Calculated properties

crystal, space group, method, remark, result
Bi2CoSnO6, P21, r2SCAN+U+rVV10, -, magnetic moment 0.00 μB per formula unit
Na2SrV4O12, P4/nbm, r2SCAN, -, magnetic moment 0.00 μB per formula unit
NaCuNiO2, Pnma, PBE+U, another spin order may be lower, total magnetic moment 2.0 μB per formula unit
Heusler Ni2CuSb, -, r2SCAN, -, total magnetic moment 0.00 μB/formula unit
K2Te2, Immm, r2SCAN+rVV10, -, net magnetic moment 0.00 μB/formula unit
CaEuBr4, P2/m, r2SCAN+rVV10, -, magnetic moment 7.00 μB/formula unit
Ni4TiSnO8, F-43m, mBJ, not the ground state, net moment per formula unit 8.00 μB
SiH2S3, Cmc21, r2SCANh, -, magnetic moment per formula unit 0.00 μB
Fe2SSe, C222, PBE, -, M_tot 0.00 μB per formula unit
Pd2CuZn2Al, Pmc21, r2SCAN, -, total magnetic moment per formula unit 0.00 μB
triphylite (lithium iron phosphate), -, RPBE, in its own antiferromagnetic order, net moment per formula unit 0.00 μB
ScGaO3, R-3, r2SCAN, -, M_tot per f.u. 0.00 μB
gadolinium sesquichloride, C2/m, r2SCAN+rVV10, -, total magnetic moment 0.00 μB per formula unit
Hf2Ni, Pnma, r2SCAN, -, M_tot per f.u. 0.00 μB
AgMg8Cd7Te16, P1, r2SCAN, -, net magnetic moment 0.00 μB/formula unit
CsAu3Sn4, P-3m1, r2SCAN, -, net magnetic moment 0.00 μB/formula unit
LiMoTc2, Fm-3m, r2SCAN, -, total magnetic moment 0.00 μB/formula unit
Ba2P7Cl, P21/m, r2SCAN+rVV10, -, total magnetic moment 0.00 μB/formula unit
RbCaFe4As4, P4/mmm, r2SCAN, -, total magnetic moment per formula unit 0.00 μB
Hf2CrRe3, P63/mmc, PBE, -, magnetic moment per formula unit 0.00 μB
Li2Pb2S3, C2/m, HSE06, -, net moment 0.00 μB/formula unit
RaMgGe, P4/nmm, r2SCAN, -, total spin moment 0.00 μB per formula unit
L12 TiCo3, -, r2SCAN+rVV10, doubtful, net moment per formula unit 2.76 μB
Ni3Co3Al2, P-6m2, PBEsol, another spin order may be lower, net magnetic moment 4.53 μB/formula unit